Formula; Space group; System; Theory; Remark; Volume per atom [Å³ per atom]
TaP; Cmcm; -2% biaxial strain in the (001) plane; SevenNet-0 (machine-learned potential); doubtful: it relaxed to a cell whose proportions differ from the given one's by over 8%; 15.1